Calculated properties

- tetragonal Ca₂O₂₀Si₈Th in I422, substitutional Nb impurity at the Th site (NbTh): r2SCAN with HSE06 band edges number of unpaired electrons in the +1 charge state 0.00, number of unpaired electrons in the 0 charge state 1
- orthorhombic AgLaSSe₂Sr in Cmcm, Se vacancy (VSe): r2SCAN+rVV10 with HSE06 band edges (remark: further charges may be stable) number of unpaired electrons in the +2 charge state 0.00, number of unpaired electrons in the +1 charge state 1, number of unpaired electrons in the 0 charge state 0.00
- Mg2CdZn2Te5 in I-4m2, In on Cd's site: r2SCAN+rVV10 with HSE06 band edges number of unpaired electrons in the +1 charge state 0.00, number of unpaired electrons in the 0 charge state 1, number of unpaired electrons in the -1 charge state 0.00
- monoclinic CdCu₂GeSe₂Te₂ in C2, substitutional Sb impurity at the Ge site (SbGe): r2SCAN+rVV10 with HSE06 band edges number of unpaired electrons in the +1 charge state 0.00, number of unpaired electrons in the 0 charge state 1
- monoclinic O₁₁Se₂V₂ in C2/c, interstitial O (Oᵢ): r2SCAN with HSE06 band edges (remark: further charges may be stable) number of unpaired electrons in the +2 charge state 2, number of unpaired electrons in the +1 charge state 1, number of unpaired electrons in the 0 charge state 2
- tetragonal ordered Hf₀.₇₅Ti₀.₂₅O₂ in I-42m, substitutional Cl impurity at the O site (ClO), site 8i at 0.22 0.22 0.41: r2SCAN with HSE06 band edges (remark: further charges may be stable) number of unpaired electrons in the +1 charge state 0.00, number of unpaired electrons in the 0 charge state 1
- trigonal Cu₂GaO₄Sc in P-3m1, Cu vacancy (VCu): r2SCAN with HSE06 band edges number of unpaired electrons in the 0 charge state 1, number of unpaired electrons in the -1 charge state 0.00
- stannite-type CdCu₂SiTe₄, substitutional In impurity at the Cd site (InCd): r2SCAN+rVV10 with HSE06 band edges number of unpaired electrons in the +1 charge state 0.00, number of unpaired electrons in the 0 charge state 1, number of unpaired electrons in the -1 charge state 0.00
- alpha-N₄Si₃, substitutional Ba impurity at the Si site (BaSi), site 6c at 0.08 0.51 0: r2SCAN with HSE06 band edges (remark: further charges may be stable) number of unpaired electrons in the 0 charge state 0.00, number of unpaired electrons in the -1 charge state 1, number of unpaired electrons in the -2 charge state 0.00
- triclinic In₂Se₃TeZn in P1, substitutional Sn impurity at the In site (SnIn), site 1a at 0.26 0.77 0.51: r2SCAN+rVV10 with HSE06 band edges number of unpaired electrons in the +1 charge state 0.00, number of unpaired electrons in the 0 charge state 1, number of unpaired electrons in the -1 charge state 0.00